Calculated properties

Q: What does optB88-vdW give for NaIBr<sub>2</sub> (space group C2/m)?
A: The volume of the conventional unit cell (Z = 2) is 300.6 Å³.

Q: What does HSE give for La3RuSi (space group Pm-3m)?
A: The unit-cell volume is 154.3 Å³ and the number of formula units Z is 1.

Task: estimate the r2SCAN+rVV10 result for HgK<sub>3</sub>Br<sub>5</sub> (space group I4/mcm).
Answer: conventional cell volume 1167 Å³ and number of atoms in the cell 36

Q: What does r2SCAN+rVV10 give for BiGdSr (space group I4/mmm)?
A: The unit-cell volume (12 atoms) is 413.8 Å³.